Calculations on Sr2Pd2Ga (space group C2/c) with r2SCAN yield an electronic density of states at the Fermi level N(EF) of 0.23 per eV per atom.
Calculations on tetragonal Ti2TaIr (space group P4_2/mmc) with r2SCAN yield an EFG tensor eigenvalue Vzz for Ti of 5.10 ×10²¹ V/m², a Ti quadrupolar asymmetry parameter ηQ of 0.27, an absolute value of the nuclear quadrupole coupling constant of titanium of 30.5 MHz, a Ti NQR frequency ν_NQR (highest line) of 6.48 MHz, an EFG tensor eigenvalue Vzz for Ta of 23.8 ×10²¹ V/m² and a Ta quadrupolar asymmetry parameter ηQ of 0.00.
Calculations on Cu2CdSiTe4(001)/ZnSe2(100) with r2SCAN+rVV10 with HSE06 band edges yield a valence band discontinuity ΔEv (positive if higher in the film) of 0.33 eV and a conduction band discontinuity ΔEc (positive if higher in the film) of -0.19 eV.
Calculations on orthorhombic Zr2AuCu (space group Pmm2) with HSE06 (remark: doubtful: it includes the strain energy of another functional's geometry) yield a ΔEf of -0.26 eV atom⁻¹.
With r2SCAN with HSE06 band edges, we obtain for a Mg-for-Al substitution in monoclinic AlV3O9 (space group C2/c) a (0/−) thermodynamic transition level above the valence band edge of 0.85 eV and a (0/−) thermodynamic transition level below the conduction band edge of 3.05 eV.
Calculations on the (001) surface plane of tetragonal Sr3Cu2Fe2O5Se2 (space group I4/mmm) (terminated by a half-occupied layer of Cu, with Se beneath) with r2SCAN yield a directionally averaged tensile surface stress of -0.8 N/m.
Calculations on monoclinic Co3PdNi2 (space group P2/m) with LDA (remark: doubtful: it includes the strain energy of another functional's geometry) yield a ΔEf of 0.11 eV atom⁻¹.
With r2SCAN, we obtain for tetragonal K2Mn3AlGe4 (space group P4/nmm) a modulus of elasticity in shear of 37 GPa and a modulus of elasticity in tension of 89 GPa.
With r2SCAN, we obtain for Sr3V2O8 (space group R-3m) an energy separation between the two highest valence bands of 0.00 eV.
Calculations on tetragonal KCu4S3 (space group P4/mmm) with r2SCAN yield a R(450 nm) of 17 %, a R(550 nm) of 21 %, a R(633 nm) of 15 % and a R(650 nm) of 13 %.
Calculations on B2 nickel monoaluminide (space group Pm-3m) with PBEsol+SOC yield a density of states N(E) averaged over approximately EF ± 0.2 eV of 0.412 states/eV per atom.
With r2SCAN + SOC, we obtain for ThFe2Ge2 (space group I4/mmm) a m_orb(Fe) for M ∥ [1 −1 0] of 0.097 μ_B and an orbital moment μL of Fe for spins parallel to the c axis of 0.080 μ_B.